DFT results

Q: What does r2SCAN give for Cu2HgGeTeS3 in Cm?
A: The vibrational entropy (50 K) is 50.4 J/(mol K), the vibrational entropy (100 K) is 117.6 J/(mol K), the vibrational entropy (200 K) is 222.4 J/(mol K), the vibrational entropy (298 K) is 294.4 J/(mol K), the vibrational entropy (600 K) is 428.8 J/(mol K) and the vibrational entropy (1000 K) is 529.6 J/(mol K).

Task: estimate the r2SCAN result for ScSe2 in C2/m.
Answer: vibrational entropy (50 K) 12.6 J/(mol K), vibrational entropy (100 K) 38.1 J/(mol K), vibrational entropy (200 K) 79.2 J/(mol K), vibrational entropy (298 K) 106.5 J/(mol K), vibrational entropy (600 K) 157.5 J/(mol K) and vibrational entropy (1000 K) 195.3 J/(mol K)

Measurements on MnO (Fm-3m) find a standard entropy of 60.2 J/(mol K) (298 K).
Q: What does r2SCAN+U give for rock-salt MnO in Fm-3m?
A: The vibrational entropy (50 K) is 2.0 J/(mol K), the vibrational entropy (100 K) is 10.4 J/(mol K), the vibrational entropy (200 K) is 30.0 J/(mol K), the vibrational entropy (298 K) is 46.0 J/(mol K), the vibrational entropy (600 K) is 78.2 J/(mol K) and the vibrational entropy (1000 K) is 103.0 J/(mol K).

Task: estimate the r2SCAN result for K2NaAlH6 in Fm-3m.
Answer: vibrational entropy (50 K) 12 J/(mol K), vibrational entropy (100 K) 46 J/(mol K), vibrational entropy (200 K) 107 J/(mol K), vibrational entropy (298 K) 156 J/(mol K), vibrational entropy (600 K) 274 J/(mol K) and vibrational entropy (1000 K) 383 J/(mol K)

Q: What does r2SCAN give for La2ZnO4 in Pnma?
A: The vibrational entropy (50 K) is 16.1 J/(mol K), the vibrational entropy (100 K) is 53.2 J/(mol K), the vibrational entropy (200 K) is 123.9 J/(mol K), the vibrational entropy (298 K) is 179.2 J/(mol K), the vibrational entropy (600 K) is 289.8 J/(mol K) and the vibrational entropy (1000 K) is 376.6 J/(mol K).

Q: What does r2SCAN give for CaMn2P2 in P-3m1?
A: The vibrational entropy (50 K) is 8.0 J/(mol K), the vibrational entropy (100 K) is 36.5 J/(mol K), the vibrational entropy (200 K) is 95.0 J/(mol K), the vibrational entropy (298 K) is 138.5 J/(mol K), the vibrational entropy (600 K) is 221.5 J/(mol K) and the vibrational entropy (1000 K) is 284.0 J/(mol K).

Task: estimate the r2SCAN+U result for BiFe2InO6 in R3.
Answer: vibrational entropy (50 K) 16 J/(mol K), vibrational entropy (100 K) 55 J/(mol K), vibrational entropy (200 K) 141 J/(mol K), vibrational entropy (298 K) 215 J/(mol K), vibrational entropy (600 K) 370 J/(mol K) and vibrational entropy (1000 K) 493 J/(mol K)

Task: estimate the r2SCAN result for Tl2Mg(SeO4)2·6H2O in P21/c.
Answer: vibrational entropy (50 K) 99 J/(mol K), vibrational entropy (100 K) 220 J/(mol K), vibrational entropy (200 K) 415 J/(mol K), vibrational entropy (298 K) 574 J/(mol K), vibrational entropy (600 K) 933 J/(mol K) and vibrational entropy (1000 K) 1243 J/(mol K)

Q: What does r2SCAN+rVV10 give for MgCdZn2Se4 in I-42m?
A: The vibrational entropy (50 K) is 44.0 J/(mol K), the vibrational entropy (100 K) is 112.8 J/(mol K), the vibrational entropy (200 K) is 221.6 J/(mol K), the vibrational entropy (298 K) is 294.4 J/(mol K), the vibrational entropy (600 K) is 429.6 J/(mol K) and the vibrational entropy (1000 K) is 530.4 J/(mol K).

Q: What does r2SCAN give for Co7Ir in Fm-3m?
A: The vibrational entropy (50 K) is 11.2 J/(mol K), the vibrational entropy (100 K) is 60.0 J/(mol K), the vibrational entropy (200 K) is 159.2 J/(mol K), the vibrational entropy (298 K) is 230.4 J/(mol K), the vibrational entropy (600 K) is 364.0 J/(mol K) and the vibrational entropy (1000 K) is 464.8 J/(mol K).

Experimentally, Mg3(AsO4)2 (phase not stated) has a standard entropy of 53.8 cal/(mol K).
Task: estimate the r2SCAN result for magnesium arsenate (Mg3(AsO4)2) in P2_1/c.
Answer: vibrational entropy (50 K) 10 J/(mol K), vibrational entropy (100 K) 47 J/(mol K), vibrational entropy (200 K) 136 J/(mol K), vibrational entropy (298 K) 218 J/(mol K), vibrational entropy (600 K) 403 J/(mol K) and vibrational entropy (1000 K) 558 J/(mol K)

When LiNbO3 (R3c) is measured, the standard entropy is 85.4 J/(mol K) (hexagonal, 298 K).
Task: estimate the r2SCAN result for ferroelectric LiNbO3 in R3c.
Answer: vibrational entropy (50 K) 3.0 J/(mol K), vibrational entropy (100 K) 16.0 J/(mol K), vibrational entropy (200 K) 52.5 J/(mol K), vibrational entropy (298 K) 86.5 J/(mol K), vibrational entropy (600 K) 160.5 J/(mol K) and vibrational entropy (1000 K) 221.0 J/(mol K)

Measurements on AlPO4 (phase not stated) find a standard entropy of 90.8 J/(mol K) (single crystal, 298 K).
Q: What does r2SCAN give for alpha-cristobalite aluminum phosphate (AlPO4)?
A: The vibrational entropy (50 K) is 9.6 J/(mol K), the vibrational entropy (100 K) is 26.4 J/(mol K), the vibrational entropy (200 K) is 61.8 J/(mol K), the vibrational entropy (298 K) is 93.0 J/(mol K), the vibrational entropy (600 K) is 169.2 J/(mol K) and the vibrational entropy (1000 K) is 237.0 J/(mol K).

Q: What does r2SCAN give for Rb3(CO3)F in R-3c?
A: The vibrational entropy (50 K) is 45.6 J/(mol K), the vibrational entropy (100 K) is 110.4 J/(mol K), the vibrational entropy (200 K) is 200.8 J/(mol K), the vibrational entropy (298 K) is 260.8 J/(mol K), the vibrational entropy (600 K) is 378.4 J/(mol K) and the vibrational entropy (1000 K) is 472.8 J/(mol K).

Task: estimate the r2SCAN result for Ag6MgF12 in R-3.
Answer: vibrational entropy (50 K) 76 J/(mol K), vibrational entropy (100 K) 213 J/(mol K), vibrational entropy (200 K) 445 J/(mol K), vibrational entropy (298 K) 610 J/(mol K), vibrational entropy (600 K) 925 J/(mol K) and vibrational entropy (1000 K) 1163 J/(mol K)

Q: What does r2SCAN give for 2H-AuAlO2?
A: The vibrational entropy (50 K) is 6.4 J/(mol K), the vibrational entropy (100 K) is 20.4 J/(mol K), the vibrational entropy (200 K) is 48.8 J/(mol K), the vibrational entropy (298 K) is 74.8 J/(mol K), the vibrational entropy (600 K) is 133.2 J/(mol K) and the vibrational entropy (1000 K) is 181.6 J/(mol K).